{"compound": "stannite-type Cu2CdSiTe4", "system": "cadmium-on-copper antisite defect, under the most favorable growth conditions for the defect", "method": "r2SCAN+rVV10 with HSE06 band edges", "formation energy with Fermi level at valence band top (charge +1) [eV]": 0.08, "formation energy with Fermi level at valence band top (charge 0) [eV]": 1.36}
{"compound": "Zn3TeS2", "space_group": "Cc", "system": "N on Te's site, in the growth that favours it most", "method": "r2SCAN with HSE06 band edges", "formation energy with Fermi level at valence band top (charge 0) [eV]": 2.90, "formation energy with Fermi level at valence band top (charge -1) [eV]": 2.98}
{"compound": "Ca3SeS2", "space_group": "P-3m1", "system": "interstitial Ca, in the growth that favours it most", "method": "r2SCAN with HSE06 band edges", "remark": "further charges may be stable", "formation energy with Fermi level at valence band top (charge +2) [eV]": -0.98, "formation energy with Fermi level at valence band top (charge +1) [eV]": 1.94, "formation energy with Fermi level at valence band top (charge 0) [eV]": 5.00}
{"compound": "SrCuSbOSe2", "space_group": "P21/m", "system": "Dy on Sr's site, in the growth that favours it most", "method": "r2SCAN with HSE06 band edges", "formation energy with Fermi level at valence band top (charge +1) [eV]": 0.38, "formation energy with Fermi level at valence band top (charge 0) [eV]": 1.97, "formation energy with Fermi level at valence band top (charge -1) [eV]": 3.07}
{"compound": "Ag2Al2SeS3", "space_group": "No. 5", "system": "strontium atom occupying a silver lattice site, under the most favorable growth conditions for the defect", "method": "r2SCAN with HSE06 band edges", "formation energy with Fermi level at valence band top (charge +1) [eV]": 0.02, "formation energy with Fermi level at valence band top (charge 0) [eV]": 2.88, "formation energy with Fermi level at valence band top (charge -1) [eV]": 6.18}
{"compound": "defect chalcopyrite CdAl2Te4", "space_group": "No. 82", "system": "interstitial hydrogen atom, under the most favorable growth conditions for the defect", "method": "r2SCAN+rVV10 with HSE06 band edges", "formation energy with Fermi level at valence band top (charge +1) [eV]": 0.62, "formation energy with Fermi level at valence band top (charge -1) [eV]": 3.02}
{"compound": "LaV2O6(IO3)", "space_group": "No. 57", "system": "magnesium atom occupying a lanthanum lattice site, assuming phase equilibrium with the bulk decomposition products", "method": "r2SCAN with HSE06 band edges", "remark": "further charges may be stable", "formation energy with Fermi level at valence band top (charge +1) [eV]": 1.29, "formation energy with Fermi level at valence band top (charge -1) [eV]": 3.44}
{"compound": "Sr6CaZr(BO3)6", "space_group": "No. 148", "system": "aluminum atom occupying a zirconium lattice site, under the most favorable growth conditions for the defect", "method": "r2SCAN with HSE06 band edges", "remark": "further charges may be stable", "formation energy with Fermi level at valence band top (charge 0) [eV]": 0.50, "formation energy with Fermi level at valence band top (charge -1) [eV]": 2.04}
{"compound": "YSc3O6", "space_group": "No. 11", "system": "oxygen self-interstitial, under the most favorable growth conditions for the defect", "method": "r2SCAN with HSE06 band edges", "remark": "further charges may be stable", "formation energy with Fermi level at valence band top (charge 0) [eV]": 2.74, "formation energy with Fermi level at valence band top (charge -1) [eV]": 5.33, "formation energy with Fermi level at valence band top (charge -2) [eV]": 7.21}
{"compound": "4H-germanium", "space_group": "No. 194", "system": "aluminum on a lattice site, Wyckoff site 4e at 0, 0, 0.09, growth conditions giving the lowest defect formation energy", "method": "r2SCAN with HSE06 band edges", "formation energy with Fermi level at valence band top (charge 0) [eV]": 0.22, "formation energy with Fermi level at valence band top (charge -1) [eV]": 0.24}
{"compound": "orthorhombic zinc monoantimonide", "space_group": "No. 61", "system": "interstitial hydrogen atom, under the most favorable growth conditions for the defect", "method": "r2SCAN with HSE06 band edges", "formation energy with Fermi level at valence band top (charge +1) [eV]": 1.55, "formation energy with Fermi level at valence band top (charge -1) [eV]": 1.89}
{"compound": "ordered Sn0.5Ge0.5O2", "space_group": "No. 65", "system": "antimony atom occupying a germanium lattice site, under the most favorable growth conditions for the defect", "method": "r2SCAN with HSE06 band edges", "remark": "further charges may be stable", "formation energy with Fermi level at valence band top (charge +1) [eV]": -2.77}
{"compound": "B-tantalum pentoxide", "space_group": "No. 15", "system": "gold atom occupying a tantalum lattice site, under the most favorable growth conditions for the defect", "method": "r2SCAN with HSE06 band edges", "formation energy with Fermi level at valence band top (charge -4) [eV]": 15.39}
{"compound": "Bi3In5S12", "space_group": "No. 12", "system": "indium-on-bismuth antisite defect, 4i, frac. coords. 0.45 0 0.29, growth conditions minimizing the defect's E_form", "method": "r2SCAN with HSE06 band edges", "remark": "further charges may be stable", "formation energy with Fermi level at valence band top (charge 0) [eV]": 0.60, "formation energy with Fermi level at valence band top (charge -1) [eV]": 2.36, "formation energy with Fermi level at valence band top (charge -2) [eV]": 4.01}
{"compound": "InSbO4 (indium antimonate)", "space_group": "No. 14", "system": "tin atom occupying an indium lattice site, under the most favorable growth conditions for the defect", "method": "r2SCAN with HSE06 band edges", "formation energy with Fermi level at valence band top (charge +1) [eV]": -2.70, "formation energy with Fermi level at valence band top (charge 0) [eV]": 0.02}
{"compound": "AgMgVO4", "space_group": "Pnma", "system": "Ag vacancy, in equilibrium with the phases into which the crystal would decompose", "method": "r2SCAN with HSE06 band edges", "remark": "further charges may be stable", "formation energy with Fermi level at valence band top (charge +1) [eV]": 1.91, "formation energy with Fermi level at valence band top (charge 0) [eV]": 1.17, "formation energy with Fermi level at valence band top (charge -1) [eV]": 1.81}